crystal; space group; theory; remark; result
Rb9ScRh8Sn12O42; P-1; DFT-r2SCAN; -; total magnetic moment 0.00 μB/formula unit
KBa4PbGe2; I4/mcm; DFT-r2SCAN; -; net magnetic moment 0.99 μB per formula unit
NiI3O9; P3; DFT-r2SCAN; another spin order may be lower; total magnetic moment 0.95 μB/formula unit
Ir2FeNb3Ti6; Cmmm, No. 65; mBEEF; -; magnetic moment 0.26 μB per formula unit
AuRb2Sb; Cmcm, No. 63; r2SCAN+rVV10; -; magnetic moment 0.00 μB/formula unit
Fe3Co4Be; Im-3m; DFT-PBE; -; net moment 13.67 μB/formula unit
AlZn3Pd4; P4/mmm, No. 123; DFT-r2SCAN; -; net magnetic moment 0.00 μB per formula unit
BiMnO3 (bismuth manganite); C2/c, No. 15; MS2; -; net moment m per formula unit 4.0 Bohr magnetons
ScCo6InN2; P4/mmm; DFT-PBE; another spin order may be lower; magnetic moment 5.44 μB per formula unit
Mn3SnN; P-4m2; DFT-PBE; -; total spin moment 0.00 μB/formula unit
NiAuBi2; P-3m1; DFT-r2SCAN; -; total spin moment 0.00 μB/formula unit
NiV3O8; Cm, No. 8; DFT-r2SCAN; another spin order may be lower; total magnetic moment 3.0 μB/formula unit
BaCs2Br4; I-42d, No. 122; DFT-r2SCAN; -; total spin moment 0.00 μB/formula unit
SnHfS4; P-3m1, No. 164; r2SCAN+rVV10; -; magnetic moment per formula unit 0.00 μB
Hf2CrIr; P4/mmm; DFT-HSE06; -; total magnetic moment per formula unit 0.98 μB
IrCdSr3O6; R-3c, No. 167; DFT-r2SCAN; -; total magnetic moment 1.00 μB/formula unit